First-principles data

Formula & Symmetry & Case & Functional & Remark & Magnetic moment [μB per atom] \\
\hline
Ba$_2$Ag$_2$Te$_2$S & R$\bar{3}$m, rhombohedral & - & DFT (PBE) & - & 0.00 \\
LiHSO$_4$ & P2$_1$, monoclinic & - & DFT (PBE) & - & 0.00 \\
Ni$_3$CoMn$_3$Mg & P4mm, tetragonal & - & r2SCAN meta-GGA & - & 1.76 \\
NiAg$_2$F$_6$ & I$\bar{4}$, tetragonal & - & r2SCAN+U & - & 0.00 \\
ordered Ba$_{0.5}$Sr$_{0.5}$I$_2$ & Pm, monoclinic & - & r2SCAN+rVV10 & - & 0.00 \\
La$_2$O$_5$C & Cmcm, orthorhombic & - & DFT (PBE) & - & 0.00 \\
orthorhombic TiLa$_2$O$_5$ & - & - & r2SCAN meta-GGA & - & 0.00 \\
MnCo$_2$F$_6$ & Cm, monoclinic & - & r2SCAN+U & - & 0.56 \\
CuBiBaS$_3$ & P4/nmm, tetragonal & - & r2SCAN meta-GGA & - & 0.00 \\
NiAs-type NiSb & - & - & r2SCAN+rVV10 & - & 0.00 \\
ordered RbSb$_{0.5}$P$_{0.5}$ & P2$_1$2$_1$2$_1$, orthorhombic & - & r2SCAN+rVV10 & - & 0.00 \\
Nb$_5$B$_2$P & P4/mbm, tetragonal & - & r2SCAN meta-GGA & - & 0.00 \\
PtFeNa$_3$O$_5$ & C2/m, monoclinic & - & r2SCAN+U & the magnetic order is undecided & 0.50 \\
Ni2AlSi3 & Pn-3m & - & DFT (PBE) & - & 0.00 \\
AuRbTe & Cmcm, orthorhombic & - & HSEsol & - & 0.00 \\
AlLiSiS$_4$ & I$\bar{4}$, tetragonal & - & r2SCANh & - & 0.00 \\
ordered GeTe$_{0.5}$Se$_{0.5}$ & R3m, rhombohedral & - & DFT (PBE) & - & 0.00 \\
SrThTa2O8 & P2 & - & r2SCAN meta-GGA & - & 0.00 \\
CrVO$_2$Cl$_2$ & Pmm2, orthorhombic & two-dimensional crystal, 3 layers & rev-vdW-DF2 & - & 0.83 \\
LaN2 & P42/mnm & - & DFT (PBE) & - & 0.00 \\
RhNbB & P$\bar{6}$2m, hexagonal & - & r2SCAN meta-GGA & - & 0.00 \\
PdCdF$_6$ & R$\bar{3}$, rhombohedral & - & r2SCAN+rVV10 & - & 0.00 \\
IrCu$_2$O$_3$ & C2/m, monoclinic & - & r2SCAN meta-GGA & - & 0.17 \\
Ca$_2$H$_2$S$_3$ & R$\bar{3}$m, rhombohedral & - & r2SCAN meta-GGA & - & 0.00 \\
ordered LiSn$_{0.5}$Ge$_{0.5}$O$_2$ & I$\bar{4}$2m, tetragonal & - & r2SCAN meta-GGA & - & 0.00 \\
ZnCoGe$_2$ & P4$_2$/mnm, tetragonal & - & r2SCAN meta-GGA & - & 0.24 \\
AlAuTi & P6$_3$/mmc, hexagonal & - & r2SCAN+rVV10 & - & 0.00 \\
LiRh6SiP3 & P-6m2 & - & r2SCAN meta-GGA & - & 0.00 \\
BeCo$_3$Ti$_3$B$_2$ & P$\bar{6}$2m, hexagonal & - & r2SCAN meta-GGA & - & 0.06 \\
AlAuRb$_2$As$_2$ & P4$_2$/m, tetragonal & - & r2SCAN meta-GGA & - & 0.00 \\
WNbKO$_6$ & Pnma, orthorhombic & - & r2SCAN meta-GGA & - & 0.00 \\
ilmenite NbNaO$_3$ & - & - & HSE06 hybrid DFT & - & 0.00 \\